crystal, symmetry, system, functional, result
La2PdPt4Sb3, P-4m2, -, DFT (r2SCAN), volume 22.1 Å³/atom
Sr2P2Se6, P21/c, -, r2SCAN+rVV10, shear modulus 16.2 GPa; Young's modulus 41.9 GPa; Poisson ratio 0.29; density 4.43 g/cm³; hydrostatic bulk modulus 33.1 GPa; universal anisotropy index 0.68
SrTi2Nb2O6, P4/mmm, neutral oxygen vacancy, r2SCAN+U, change of the net moment by a vacancy 1.11 μB
Ca2MgPd2, Immm, -, DFT (r2SCAN), vibrational free energy (50 K) 26 meV/atom; vibrational free energy (100 K) 21 meV/atom; vibrational free energy (200 K) -1 meV/atom; vibrational free energy (298 K) -34 meV/atom; vibrational free energy (600 K) -180 meV/atom; vibrational free energy (1000 K) -433 meV/atom
CoNi14As, Amm2, -, DFT (r2SCAN), volume 10.7 Å³/atom
MgAlVO4, Imma, (013)-oriented surface, DFT (r2SCAN), surface energy 1.71 J/m2
WPd6Au, P4/mmm, -, DFT (r2SCAN), energy of formation -0.11 eV/atom
Sc3Te2Se, C2/m, -, DFT (r2SCAN), field gradient Vzz (Se) -1.52 ×10²¹ V/m²; field gradient's asymmetry (Se) 0.14
IrNb9S20, P-1, -, r2SCAN+rVV10, states at Fermi level with spin-orbit coupling 0.32 per eV per atom; cohesive energy with spin-orbit coupling 5.38 eV/atom
Ba2GePo2S2, P21/m, -, r2SCAN+rVV10, nearest neighbours (Ge–S) 2.24 Å; nearest neighbours (Ge–Po) 2.67 Å; nearest neighbours (Ba–S) 3.18 Å
scandium metaphosphate (ScP3O9), Cc, -, hybrid DFT (HSE06), calculated least direct gap 7.51 eV
Ta4WCN4, C2, -, DFT (r2SCAN), calculated band gap 0.00 eV